Computed values

Sc3Au4Si4 (Immm) by r²SCAN => energy above hull 51 meV/atom, cohesive energy 4.67 eV/atom, states at Fermi level 0.22 per eV per atom, unenhanced Sommerfeld coefficient 5.7 mJ/(mol K²), density 8.95 g/cm³, formation energy with spin-orbit coupling -0.651 eV/atom
GaPt7Ge2 (No. 139) by r²SCAN => energy above hull 28 meV/atom, cohesive energy 5.46 eV/atom, states at Fermi level 0.41 per eV per atom, unenhanced Sommerfeld coefficient 9.7 mJ/(mol K²), density 16.49 g/cm³, formation energy with spin-orbit coupling -0.380 eV/atom
SnNi5S2 (No. 139) by r2SCAN+rVV10 => energy above hull 24 meV/atom, cohesive energy 4.60 eV/atom, states at Fermi level 0.41 per eV per atom, unenhanced Sommerfeld coefficient 7.68 mJ/(mol K²), density 6.93 g/cm³, formation energy with spin-orbit coupling -0.330 eV/atom
MnCr3 (No. 63), cell parameters taken from Cr3Ru by PBEsol+DMFT => electronic heat capacity coefficient γ 18.648 mJ/(mol K²)
Bi2GaCa (No. 123) by r2SCAN+rVV10 => energy above hull 105 meV/atom, cohesive energy 2.98 eV/atom, states at Fermi level 0.36 per eV per atom, unenhanced Sommerfeld coefficient 3.36 mJ/(mol K²), density 8.03 g/cm³, formation energy with spin-orbit coupling -0.390 eV/atom
Co3Zr2Si (No. 194) by r²SCAN => energy above hull 48 meV/atom, cohesive energy 5.52 eV/atom, states at Fermi level 0.75 per eV per atom, unenhanced Sommerfeld coefficient 10.62 mJ/(mol K²), density 7.87 g/cm³
CrInO2 (No. 166) by r2SCAN+U => energy above hull 23 meV/atom, states at Fermi level 0.014 per eV per atom, unenhanced Sommerfeld coefficient 0.12 mJ/(mol K²), density 6.53 g/cm³
Re2CaBa3O9 (No. 164) by r²SCAN => energy above hull 9 meV/atom, cohesive energy 5.89 eV/atom, states at Fermi level 0.17 per eV per atom, unenhanced Sommerfeld coefficient 5.9 mJ/(mol K²), density 7.61 g/cm³, formation energy with spin-orbit coupling -2.624 eV/atom
Ti5Pt (Cmmm) by r²SCAN => energy above hull 80 meV/atom, cohesive energy 5.23 eV/atom, states at Fermi level 0.73 per eV per atom, unenhanced Sommerfeld coefficient 10.32 mJ/(mol K²), density 7.26 g/cm³, formation energy with spin-orbit coupling -0.384 eV/atom
Mo3VP2 (No. 71) by r²SCAN => energy above hull 76 meV/atom, cohesive energy 5.22 eV/atom, states at Fermi level 0.49 per eV per atom, unenhanced Sommerfeld coefficient 6.96 mJ/(mol K²), density 8.09 g/cm³
layered MoLiO2(10-10) surface (No. 166), thickness t = 4.8 Å by PBEsol+DMFT => electronic heat capacity coefficient γ 3.060 mJ/(mol K²)
Fe3Al (triiron aluminide) (No. 123) by r²SCAN => energy above hull 49 meV/atom, cohesive energy 4.54 eV/atom, states at Fermi level 0.46 per eV per atom, unenhanced Sommerfeld coefficient 4.32 mJ/(mol K²), density 6.61 g/cm³; vs experiment: Fe3Al (DO3, Fm-3m): density 6.72 g/cm³ (listed for Cr-containing Fe3Al (about 5% Cr, minor Mo, Nb, Zr, B))